Computed values

compound & space group & system & theory & remark & result \\
\hline
C₂₁H₁₃CdNO₄ & P-1, no. 2 & (100) facet, terminated by H (out of C₂H) over 2 C (out of C₂H) and C₂OH, from the bulk band edges & r²SCAN+rVV10 & - & surface electron affinity 3.37 eV \\
Al₂Co₄MoTa & P4/mmm, no. 123 & - & LDA & - & theoretical band gap 0.00 eV \\
SrPd4Ge12 & Im-3 & - & r²SCAN & - & states at the Fermi level per eV per atom of its element (Sr 4d) 0.25; states at the Fermi level per eV per atom of its element (Pd 4d) 0.11; states at the Fermi level per eV per atom of its element (Ge 4s) 0.038; states at the Fermi level per eV per atom of its element (Ge 4p) 0.53 \\
Ni₂Ag₃F₇ & I4/mmm, no. 139 & - & HSE06 & - & theoretical band gap 3.31 eV \\
KCrO3Cl & P21/c & - & r²SCAN & - & electron mass (along b) 7.5 m_e; electron mass (at 17° from the normal to the ab plane) 17 m_e; electron mass (at 17° from a) 20 m_e \\
ScTiSi & P4/nmm & - & r²SCAN & the magnetic order is undecided & magnetic moment 0.17 μB per atom \\
ZrY₃P₄ & Cmmm, no. 65 & - & r²SCAN & - & unscreened plasma energy of free electrons 4.04 eV; least unscreened plasma energy over polarisations 3.97 eV; lowest plasmon 1.02 eV; width of clear window above plasmon 0.00 eV; sunlight absorbed by an opaque piece 61 %; daylight through a 10 nm film 37 % \\
CdAg₂GeTe₄ & I-4, no. 82 & temperature: 900, phases: crystal & r²SCAN & - & volume of the crystal at 900 K, by ab initio dynamics 33.19 Å³ per atom \\